- Ta₅Nb₃Se₄ (I4mm, tetragonal): BEEF-vdW unit-cell volume 474.0 Å³, number of formula units Z 2